Compound & Symmetry & System & Theory & Computed bandgap energy [eV] \\
\hline
PbSrS₂ & R3̄m & - & HSE06 & 2.5 \\
PdCaBa₂O₆ & Fm3̄m & - & HSE06 & 0.2 \\
V₂AlBa₂F₁₁ & P3₂ & - & r2SCAN+U & 2.7 \\
Mg₄Rb₂KCsP₄ & I4mm & +2% equibiaxial strain in (100), other strain components zero & PBE0 & 2.7 \\